r2SCAN meta-GGA gives NaCaBO3 (P-62m, No. 189) a volume of the conventional unit cell (18 atoms) of 225.4 Å³.

PET-OMat-S (machine-learned potential) gives CdZnTe2 (Pna2_1, No. 33) a unit-cell volume of 524.2 Å³, a number of formula units Z of 4 and a volume per atom of 32.76 Å³.

MACE-MPA-0 (machine-learned potential) gives CoNiInSb (P2_1, No. 4) a cell volume of 129.5 Å³ and a number of formula units Z of 2.

PBE+D3(BJ) gives TaSTe (P-6m2, No. 187) a conventional cell volume (Z = 2) of 129.0 Å³.

SevenNet-l3i5 (machine-learned potential) predicts that AgCrZrTe4 (P2/m) has a unit cell volume (Z = 1) of 199.3 Å³.

HSE06 hybrid DFT predicts that ordered Cs0.5Rb0.5CuBr0.5Cl1.5 (Cm, No. 8) has a volume of the conventional unit cell (16 atoms) of 471.8 Å³.

r2SCAN meta-GGA gives La2Au3Zn (Fmmm, No. 69) a conventional cell volume (Z = 8) of 1144 Å³ and a volume per atom of 23.83 Å³.

PET-OMat-S (machine-learned potential) gives MnFe3Pt2Pd2 (Pmmm, No. 47) a unit-cell volume (8 atoms) of 112.5 Å³ and a volume per atom of 14.06 Å³.

r2SCAN+rVV10 gives MoO2F (P4/mbm, No. 127) a unit-cell volume (8 atoms) of 112.5 Å³.

r2SCAN meta-GGA gives body-centered cubic Ti a unit cell volume of 34.42 Å³ and a number of atoms in the cell of 2.

r2SCAN meta-GGA gives Sr2AgZn2P3 (P6_3/mmc, No. 194) a unit cell volume of 348.6 Å³ and a number of formula units Z of 2.

r2SCAN+D4 predicts that C6H4N2O (P21/c) has a unit cell volume (52 atoms) of 530.5 Å³ and a volume per atom of 10.20 Å³.

r2SCAN meta-GGA gives ScP (P6_3/mmc, No. 194) a cell volume of 153.1 Å³ and a number of atoms in the cell of 8.

r2SCAN meta-GGA gives fluorite-type NbH2 (Fm-3m) a unit cell volume (Z = 4) of 94.01 Å³ and a volume per atom of 7.835 Å³.

r2SCAN meta-GGA gives ordered ZnSe0.2S0.8 (I-4m2, No. 119) a conventional cell volume (20 atoms) of 403.4 Å³.

DFT (PBEsol) predicts that AgCu2PS4 (I-42m, No. 121) has a unit-cell volume (Z = 2) of 286.5 Å³ and a volume per atom of 17.90 Å³.

DFT (PBEsol) predicts that ZrRhAs (F-43m, No. 216) has a unit-cell volume of 219.8 Å³ and a number of formula units Z of 4.

HSEsol gives MnNbGaC (P-6m2, No. 187) a unit cell volume of 105.4 Å³, a number of atoms in the cell of 8 and a volume per atom of 13.18 Å³.

r2SCAN meta-GGA predicts that CeNi5Si3 (Cmcm, No. 63) has a unit cell volume (Z = 4) of 494.3 Å³.

r2SCAN+rVV10 gives Ca3O2 (P-3m1, No. 164) a volume of the unit cell of 89.70 Å³ and a number of formula units Z of 1.

DFT (PBEsol) gives La3Y2Sc4Ga6 (F222) a cell volume V of 1460 Å³, a number of formula units Z of 4 and a volume per atom of 24.34 Å³.

r2SCAN meta-GGA gives CuSc7O12 (R-3, No. 148) a volume of the conventional unit cell (hexagonal axes) of 699.6 Å³, a number of formula units Z of 3 and a volume per atom of 11.66 Å³.

r2SCAN meta-GGA gives Bi2ThSbO4F5 (P2_1/m, No. 11) a unit cell volume (Z = 2) of 398.1 Å³.

DFT (PBEsol) gives CsMoSO6 (P312, No. 149) (remark: doubtful) a unit-cell volume (9 atoms) of 140.1 Å³ and a volume per atom of 15.57 Å³.